When Au6ZnGe2 [#12] is calculated with r²SCAN, the orbital-resolved DOS at EF for Au 5d (eV⁻¹ per Au atom) is 0.096, the orbital-resolved DOS at EF for Zn 3d (eV⁻¹ per Zn atom) is 0.007, the orbital-resolved DOS at EF for Ge 4s (eV⁻¹ per Ge atom) is 0.079 and the orbital-resolved DOS at EF for Ge 4p (eV⁻¹ per Ge atom) is 0.49.
We ran PBEsol+DMFT on PtRhCo8 [#83] (+3% equibiaxial strain in (001), other strain components zero) and found that its maximum PM-phase persistent d-shell moment is 1.251 μ_B, its largest instantaneous d-shell magnetic moment is 1.786 μ_B and its QP mass enhancement is 3.433.